Simulation summary

Sc₄TcTl₃ [P4/mmm] by DFT (r2SCAN) -> ε1 at 633 nm 5.4, Im(ε) at 633 nm 22